According to HSE, RbInO2 in R-3m (+3% uniaxial strain along [0001], other dimensions held) has a calculated band gap of 3.4 eV.